{"formula": "intermetallic Sc3ZrAl8", "sg": "P3m1", "xc": "DFT (r2SCAN)", "N_3d(EF) of Sc in states/(eV·Sc atom)": 0.95, "N_4d(EF) of Zr in states/(eV·Zr atom)": 1.17, "N_3p(EF) of Al in states/(eV·Al atom)": 0.17}
{"formula": "ordered Ba0.5Sr0.5PtSn2", "sg": "Amm2", "xc": "DFT (r2SCAN)", "N_5d(EF) of Ba in states/(eV·Ba atom)": 0.35, "N_4d(EF) of Sr in states/(eV·Sr atom)": 0.28, "N_5d(EF) of Pt in states/(eV·Pt atom)": 0.20, "N_5s(EF) of Sn in states/(eV·Sn atom)": 0.051, "N_5p(EF) of Sn in states/(eV·Sn atom)": 0.36}
{"formula": "intermetallic Ca5PdGa2", "sg": "I4/mcm", "xc": "DFT (r2SCAN)", "N_3d(EF) of Ca in states/(eV·Ca atom)": 0.48, "N_4d(EF) of Pd in states/(eV·Pd atom)": 0.10, "N_4s(EF) of Ga in states/(eV·Ga atom)": 0.035, "N_4p(EF) of Ga in states/(eV·Ga atom)": 0.85}
{"formula": "intermetallic Pd6Cu5Zn", "sg": "Cmmm", "xc": "DFT (r2SCAN)", "N_4d(EF) of Pd in states/(eV·Pd atom)": 0.16, "N_3d(EF) of Cu in states/(eV·Cu atom)": 0.15, "N_3d(EF) of Zn in states/(eV·Zn atom)": 0.005}
{"formula": "Gd2YMg3Rh2Pd", "sg": "Amm2", "xc": "DFT (r2SCAN)", "N_5d(EF) of Gd in states/(eV·Gd atom)": 1.02, "N_4f(EF) of Gd in states/(eV·Gd atom)": 0.046, "N_4d(EF) of Y in states/(eV·Y atom)": 0.99, "N_4d(EF) of Rh in states/(eV·Rh atom)": 0.36, "N_4d(EF) of Pd in states/(eV·Pd atom)": 0.12}
{"formula": "LaPtCuGe2 (lanthanum platinum copper germanide)", "sg": "I-4m2", "xc": "DFT (r2SCAN)", "N_5d(EF) of La in states/(eV·La atom)": 0.52, "N_4f(EF) of La in states/(eV·La atom)": 0.084, "N_5d(EF) of Pt in states/(eV·Pt atom)": 0.27, "N_3d(EF) of Cu in states/(eV·Cu atom)": 0.13, "N_4s(EF) of Ge in states/(eV·Ge atom)": 0.044, "N_4p(EF) of Ge in states/(eV·Ge atom)": 0.28}
{"formula": "Rb6Mn3Br14", "sg": "P3", "xc": "r2SCAN+U+rVV10", "N_3d(EF) of Mn in states/(eV·Mn atom)": 0.46, "N_4p(EF) of Br in states/(eV·Br atom)": 0.34}
{"formula": "intermetallic CaCu2Au10", "sg": "Fmmm", "xc": "DFT (r2SCAN)", "N_3d(EF) of Ca in states/(eV·Ca atom)": 0.20, "N_3d(EF) of Cu in states/(eV·Cu atom)": 0.11, "N_5d(EF) of Au in states/(eV·Au atom)": 0.077}
{"formula": "intermetallic Ca3Pd4Al7", "sg": "C2/m", "xc": "DFT (r2SCAN)", "N_3d(EF) of Ca in states/(eV·Ca atom)": 0.29, "N_4d(EF) of Pd in states/(eV·Pd atom)": 0.16, "N_3p(EF) of Al in states/(eV·Al atom)": 0.37}
{"formula": "intermetallic Sc3Mg2Zr", "sg": "P4/mmm", "xc": "DFT (r2SCAN)", "N_3d(EF) of Sc in states/(eV·Sc atom)": 1.02, "N_4d(EF) of Zr in states/(eV·Zr atom)": 0.93}
{"formula": "Nb2GaB", "sg": "P63/mmc", "xc": "DFT (r2SCAN)", "N_4d(EF) of Nb in states/(eV·Nb atom)": 0.40, "N_4s(EF) of Ga in states/(eV·Ga atom)": 0.006, "N_4p(EF) of Ga in states/(eV·Ga atom)": 0.11, "N_2p(EF) of B in states/(eV·B atom)": 0.022}
{"formula": "ZrMn4Ge6 (zirconium manganese germanide)", "sg": "Fmm2", "xc": "DFT (r2SCAN)", "N_4d(EF) of Zr in states/(eV·Zr atom)": 0.73, "N_3d(EF) of Mn in states/(eV·Mn atom)": 0.88, "N_4s(EF) of Ge in states/(eV·Ge atom)": 0.027, "N_4p(EF) of Ge in states/(eV·Ge atom)": 0.25}
{"formula": "intermetallic SrZn5Ga7", "sg": "Imm2", "xc": "DFT (r2SCAN)", "N_4d(EF) of Sr in states/(eV·Sr atom)": 0.29, "N_3d(EF) of Zn in states/(eV·Zn atom)": 0.012, "N_4s(EF) of Ga in states/(eV·Ga atom)": 0.12, "N_4p(EF) of Ga in states/(eV·Ga atom)": 0.26}
{"formula": "VPd14Al", "sg": "P4/mmm", "xc": "DFT (r2SCAN)", "N_3d(EF) of V in states/(eV·V atom)": 2.11, "N_4d(EF) of Pd in states/(eV·Pd atom)": 0.95, "N_3p(EF) of Al in states/(eV·Al atom)": 0.27}
{"formula": "intermetallic La6PtAg5", "sg": "Cmmm", "xc": "DFT (r2SCAN)", "N_5d(EF) of La in states/(eV·La atom)": 1.01, "N_4f(EF) of La in states/(eV·La atom)": 0.12, "N_5d(EF) of Pt in states/(eV·Pt atom)": 0.18, "N_4d(EF) of Ag in states/(eV·Ag atom)": 0.066}
{"formula": "intermetallic Mn2PdAu9", "sg": "P4/mmm", "xc": "DFT (r2SCAN)", "N_3d(EF) of Mn in states/(eV·Mn atom)": 0.23, "N_4d(EF) of Pd in states/(eV·Pd atom)": 0.18, "N_5d(EF) of Au in states/(eV·Au atom)": 0.11}
{"formula": "Sc2HfRu3Ge3 (scandium hafnium ruthenium germanide)", "sg": "Amm2", "xc": "DFT (r2SCAN)", "N_3d(EF) of Sc in states/(eV·Sc atom)": 0.34, "N_5d(EF) of Hf in states/(eV·Hf atom)": 0.42, "N_4d(EF) of Ru in states/(eV·Ru atom)": 0.51, "N_4s(EF) of Ge in states/(eV·Ge atom)": 0.017, "N_4p(EF) of Ge in states/(eV·Ge atom)": 0.15}
{"formula": "Pd5SnBi", "sg": "P4/mmm", "xc": "DFT (r2SCAN)", "N_4d(EF) of Pd in states/(eV·Pd atom)": 0.20, "N_5s(EF) of Sn in states/(eV·Sn atom)": 0.052, "N_5p(EF) of Sn in states/(eV·Sn atom)": 0.40, "N_6s(EF) of Bi in states/(eV·Bi atom)": 0.090, "N_6p(EF) of Bi in states/(eV·Bi atom)": 0.24}
{"formula": "intermetallic Y3MgPd12", "sg": "P4/mmm", "xc": "DFT (r2SCAN)", "N_4d(EF) of Y in states/(eV·Y atom)": 0.42, "N_4d(EF) of Pd in states/(eV·Pd atom)": 0.56}
{"formula": "ScFe4P12 (scandium iron phosphide)", "sg": "Im-3", "xc": "DFT (r2SCAN)", "N_3d(EF) of Sc in states/(eV·Sc atom)": 0.098, "N_3d(EF) of Fe in states/(eV·Fe atom)": 0.72, "N_3p(EF) of P in states/(eV·P atom)": 0.23}
{"formula": "intermetallic Cu4Au2Ga", "sg": "Cmmm", "xc": "DFT (r2SCAN)", "N_3d(EF) of Cu in states/(eV·Cu atom)": 0.13, "N_5d(EF) of Au in states/(eV·Au atom)": 0.12, "N_4s(EF) of Ga in states/(eV·Ga atom)": 0.073, "N_4p(EF) of Ga in states/(eV·Ga atom)": 0.68}
{"formula": "Ca2PtGe3", "sg": "P6/mmm", "xc": "DFT (r2SCAN)", "N_3d(EF) of Ca in states/(eV·Ca atom)": 0.18, "N_5d(EF) of Pt in states/(eV·Pt atom)": 0.15, "N_4s(EF) of Ge in states/(eV·Ge atom)": 0.008, "N_4p(EF) of Ge in states/(eV·Ge atom)": 0.25}
{"formula": "La3SnO (lanthanum tin oxide)", "sg": "Imm2", "xc": "r2SCAN+rVV10", "N_5d(EF) of La in states/(eV·La atom)": 1.00, "N_4f(EF) of La in states/(eV·La atom)": 0.12, "N_5s(EF) of Sn in states/(eV·Sn atom)": 0.015, "N_5p(EF) of Sn in states/(eV·Sn atom)": 0.31, "N_2p(EF) of O in states/(eV·O atom)": 0.053}
{"formula": "intermetallic FeRuRh2", "sg": "P4/mmm", "xc": "DFT (r2SCAN)", "N_3d(EF) of Fe in states/(eV·Fe atom)": 0.61, "N_4d(EF) of Ru in states/(eV·Ru atom)": 1.04, "N_4d(EF) of Rh in states/(eV·Rh atom)": 0.52}
{"formula": "V3PtN (vanadium platinum nitride)", "sg": "C2/m", "xc": "DFT (r2SCAN)", "N_3d(EF) of V in states/(eV·V atom)": 1.04, "N_5d(EF) of Pt in states/(eV·Pt atom)": 0.38, "N_2p(EF) of N in states/(eV·N atom)": 0.051}
{"formula": "Ba5PtAg2O (barium platinum silver oxide)", "sg": "Cmc21", "xc": "DFT (r2SCAN)", "N_5d(EF) of Ba in states/(eV·Ba atom)": 0.59, "N_5d(EF) of Pt in states/(eV·Pt atom)": 0.050, "N_4d(EF) of Ag in states/(eV·Ag atom)": 0.014, "N_2p(EF) of O in states/(eV·O atom)": 0.056}
{"formula": "intermetallic NdSm2Tb5", "sg": "Pbam", "xc": "DFT (r2SCAN)", "N_5d(EF) of Nd in states/(eV·Nd atom)": 1.18, "N_5d(EF) of Sm in states/(eV·Sm atom)": 1.15, "N_5d(EF) of Tb in states/(eV·Tb atom)": 1.18}
{"formula": "intermetallic Au5ZnAl2", "sg": "C2/c", "xc": "DFT (r2SCAN)", "N_5d(EF) of Au in states/(eV·Au atom)": 0.083, "N_3d(EF) of Zn in states/(eV·Zn atom)": 0.009, "N_3p(EF) of Al in states/(eV·Al atom)": 0.38}
{"formula": "LaRh3C (lanthanum rhodium carbide)", "sg": "Pm-3m", "xc": "DFT (r2SCAN)", "N_5d(EF) of La in states/(eV·La atom)": 0.035, "N_4f(EF) of La in states/(eV·La atom)": 0.004, "N_4d(EF) of Rh in states/(eV·Rh atom)": 0.20, "N_2p(EF) of C in states/(eV·C atom)": 0.15}
{"formula": "intermetallic Fe7Ni", "sg": "Im-3m", "xc": "DFT (r2SCAN)", "N_3d(EF) of Fe in states/(eV·Fe atom)": 0.24, "N_3d(EF) of Ni in states/(eV·Ni atom)": 0.088}
{"formula": "intermetallic Ca2Au2Sn3", "sg": "C2/m", "xc": "DFT (r2SCAN)", "N_3d(EF) of Ca in states/(eV·Ca atom)": 0.41, "N_5d(EF) of Au in states/(eV·Au atom)": 0.10, "N_5s(EF) of Sn in states/(eV·Sn atom)": 0.080, "N_5p(EF) of Sn in states/(eV·Sn atom)": 0.50}
{"formula": "intermetallic YPtGa2", "sg": "Cmcm", "xc": "DFT (r2SCAN)", "N_4d(EF) of Y in states/(eV·Y atom)": 0.58, "N_5d(EF) of Pt in states/(eV·Pt atom)": 0.18, "N_4s(EF) of Ga in states/(eV·Ga atom)": 0.024, "N_4p(EF) of Ga in states/(eV·Ga atom)": 0.24}